First-principles data

Task: estimate the r²SCAN result for tetragonal Mo₅W₄ in I4/mmm.
Answer: elastic constant (C11) 523 GPa, elastic constant (C12) 181 GPa, elastic constant (C13) 181 GPa, elastic constant (C33) 523 GPa, elastic constant (C44) 126 GPa and elastic constant (C66) 126 GPa

Task: estimate the r²SCAN+rVV10 result for Sb2OF8 in C2/m (remark: elastically unstable).
Answer: elastic constant (C44) -4.8 GPa, elastic constant (C55) 10.9 GPa, elastic constant (C66) 19.0 GPa, elastic constant (C15) -3.9 GPa, elastic constant (C25) -0.2 GPa and elastic constant (C35) -2.3 GPa

Q: What does r²SCAN give for tetragonal Cu₄PdY₅ in P4/mmm?
A: The elastic constant (C11) is 127 GPa, the elastic constant (C12) is 54.1 GPa, the elastic constant (C13) is 54.2 GPa, the elastic constant (C33) is 127 GPa, the elastic constant (C44) is 35.1 GPa and the elastic constant (C66) is 36.3 GPa.

Q: What does r²SCAN+U give for monoclinic BaMo₂O₁₆P₄ in P2₁/c?
A: The elastic constant (C46) is 9.4 GPa.

Q: What does r²SCAN give for Ca2SiO4 in P21/c?
A: The elastic constant (C44) is 52.5 GPa, the elastic constant (C55) is 49.3 GPa, the elastic constant (C66) is 50.9 GPa, the elastic constant (C15) is -17.3 GPa, the elastic constant (C25) is 9.5 GPa and the elastic constant (C35) is -4.4 GPa.

Task: estimate the r²SCAN result for tetragonal CuLa₂Pd₄Si₃ in P-4m2.
Answer: elastic constant (C11) 190 GPa, elastic constant (C12) 71.2 GPa, elastic constant (C13) 111 GPa, elastic constant (C33) 174 GPa, elastic constant (C44) 43.2 GPa and elastic constant (C66) 16.3 GPa

Task: estimate the r²SCAN result for orthorhombic In₃MgRhY in Pmma.
Answer: elastic constant (C11) 105 GPa, elastic constant (C12) 73.3 GPa, elastic constant (C13) 53.0 GPa, elastic constant (C22) 109 GPa, elastic constant (C23) 60.5 GPa and elastic constant (C33) 141 GPa

Task: estimate the r²SCAN result for orthorhombic Al₁₀Fe₂Th in Cmcm.
Answer: elastic constant (C44) 81.1 GPa, elastic constant (C55) 86.1 GPa and elastic constant (C66) 72.7 GPa

Q: What does r²SCAN+rVV10 give for Cs2SiSe4 in C2/m?
A: The elastic constant (C46) is -0.8 GPa.

Task: estimate the r²SCAN result for Cs3SiF7 in P4/mbm.
Answer: elastic constant (C11) 32.8 GPa, elastic constant (C12) 23.8 GPa, elastic constant (C13) 21.2 GPa, elastic constant (C33) 53.9 GPa, elastic constant (C44) 16.1 GPa and elastic constant (C66) 15.5 GPa

Task: estimate the r²SCAN result for monoclinic NbO₄Rh in P2/c.
Answer: elastic constant (C44) 92.1 GPa, elastic constant (C55) 90.7 GPa, elastic constant (C66) 91.1 GPa, elastic constant (C15) -17.0 GPa, elastic constant (C25) -1.7 GPa and elastic constant (C35) -64.7 GPa

Task: estimate the r²SCAN+rVV10 result for monoclinic AgIrTe₄ in P2/m.
Answer: elastic constant (C11) 68.9 GPa, elastic constant (C12) 34.9 GPa, elastic constant (C13) 16.3 GPa, elastic constant (C22) 134 GPa, elastic constant (C23) 26.4 GPa and elastic constant (C33) 74.2 GPa

Task: estimate the r²SCAN result for orthorhombic AsP₃Y₄ in Cmmm.
Answer: elastic constant (C11) 166 GPa, elastic constant (C12) 30.2 GPa, elastic constant (C13) 66.0 GPa, elastic constant (C22) 203 GPa, elastic constant (C23) 30.3 GPa and elastic constant (C33) 166 GPa

Q: What does r²SCAN give for monoclinic CSi₂Y₆ in P2₁/c?
A: The elastic constant (C44) is 59.9 GPa, the elastic constant (C55) is 41.3 GPa, the elastic constant (C66) is 41.6 GPa, the elastic constant (C15) is -3.3 GPa, the elastic constant (C25) is 1.9 GPa and the elastic constant (C35) is -2.1 GPa.

Q: What does r²SCAN give for Li2S2O7 in Pnma?
A: The elastic constant (C11) is 99.4 GPa, the elastic constant (C12) is 13.4 GPa, the elastic constant (C13) is 28.6 GPa, the elastic constant (C22) is 78.2 GPa, the elastic constant (C23) is 23.9 GPa and the elastic constant (C33) is 50.5 GPa.

Q: What does r²SCAN give for tetragonal MnPd₂Zn in I4/mmm?
A: The elastic constant (C11) is 210 GPa, the elastic constant (C12) is 109 GPa, the elastic constant (C13) is 132 GPa, the elastic constant (C33) is 193 GPa, the elastic constant (C44) is 88.7 GPa and the elastic constant (C66) is 79.9 GPa.

Q: What does r²SCAN give for monoclinic Cu₃IrLa₆O₁₆Sr₂ in C2/m?
A: The elastic constant (C11) is 201 GPa, the elastic constant (C12) is 101 GPa, the elastic constant (C13) is 88.7 GPa, the elastic constant (C22) is 211 GPa, the elastic constant (C23) is 102 GPa and the elastic constant (C33) is 217 GPa.

Q: What does r²SCAN give for orthorhombic BaGa₂Si₂ in Cmcm?
A: The elastic constant (C44) is 32.2 GPa, the elastic constant (C55) is 50.7 GPa and the elastic constant (C66) is 35.4 GPa.

Q: What does r²SCAN give for orthorhombic Ag₂AlCa₂ in Immm?
A: The elastic constant (C11) is 85.2 GPa, the elastic constant (C12) is 56.2 GPa, the elastic constant (C13) is 33.1 GPa, the elastic constant (C22) is 88.6 GPa, the elastic constant (C23) is 25.3 GPa and the elastic constant (C33) is 75.6 GPa.

Task: estimate the r²SCAN result for monoclinic AuGeP in C2.
Answer: elastic constant (C46) -13.2 GPa

Q: What does r²SCAN give for monoclinic Al₂InP₃ in Cc?
A: The elastic constant (C44) is 40.1 GPa, the elastic constant (C55) is 39.7 GPa, the elastic constant (C66) is 49.5 GPa, the elastic constant (C15) is 13.6 GPa, the elastic constant (C25) is -13.6 GPa and the elastic constant (C35) is 0.1 GPa.

Q: What does r²SCAN give for orthorhombic InTi₄Zr in Cmmm?
A: The elastic constant (C11) is 120 GPa, the elastic constant (C12) is 88.7 GPa, the elastic constant (C13) is 83.8 GPa, the elastic constant (C22) is 121 GPa, the elastic constant (C23) is 95.0 GPa and the elastic constant (C33) is 129 GPa.

Q: What does r²SCAN give for monoclinic Rh₄Sr₃Zn₂ in C2/m?
A: The elastic constant (C11) is 102 GPa, the elastic constant (C12) is 35.0 GPa, the elastic constant (C13) is 51.5 GPa, the elastic constant (C22) is 153 GPa, the elastic constant (C23) is 67.9 GPa and the elastic constant (C33) is 125 GPa.

Task: estimate the r²SCAN+rVV10 result for C18H14N4O6Zn in P-1.
Answer: elastic constant (C45) 9.5 GPa, elastic constant (C46) 0.4 GPa and elastic constant (C56) 0.3 GPa